* sodium hexafluorohafnate (space group P-62m): DFT (PBEsol) unit-cell volume (9 atoms) 101.2 Å³, volume per atom 11.24 Å³
* TlCuPuS3 (space group Cmcm): r2SCAN meta-GGA unit-cell volume (24 atoms) 572.9 Å³
* PbBeS2 (space group P3m1): r2SCAN+rVV10 unit-cell volume 89.43 Å³, number of formula units Z 1
* MgMn2Te3 (space group I-4m2): r2SCAN+rVV10 unit-cell volume 380.5 Å³, number of formula units Z 2
* AuAgSn2 (space group Pmma): DFT (PBEsol) unit-cell volume (8 atoms) 179.9 Å³
* Na2MgZrSe4 (space group P2/m): TM unit-cell volume (8 atoms) 179.8 Å³
* CaAg3Zn2 (space group Cmmm): PET-OMAD-S (machine-learned potential) unit-cell volume (12 atoms) 221.7 Å³, volume per atom 18.47 Å³
* Y3Pd3Sb4 (space group I-43d): r2SCAN+rVV10 unit-cell volume 924.4 Å³, number of formula units Z 4
* Nb3AlC2N2 (space group Cm): PET-OMat-S (machine-learned potential) unit-cell volume 176.7 Å³, number of atoms in the cell 16
* Sn2P2S6 (space group Pc): OFR2 unit-cell volume 464.2 Å³, number of formula units Z 2
* cubic STO (space group Pm-3m): DFT (PBEsol) unit-cell volume 58.92 Å³, number of formula units Z 1
* Na3CuH4O4 (space group Cm): DFT (PBEsol) unit-cell volume (24 atoms) 246.4 Å³
* Sc8ZrN6 (space group R-3): r2SCAN meta-GGA unit-cell volume (hexagonal axes) 639.9 Å³, number of atoms in the cell 45, volume per atom 14.22 Å³
* Ga4AlAs4Sb (space group Imm2): GFN1-xTB (tight binding) unit-cell volume 490.2 Å³, number of formula units Z 2
* CsKTeF6 (space group P312): r2SCAN meta-GGA unit-cell volume 212.9 Å³, number of formula units Z 1
* LuCu2Li (space group Fm-3m): vdW-DF-cx unit-cell volume 259.4 Å³, number of atoms in the cell 16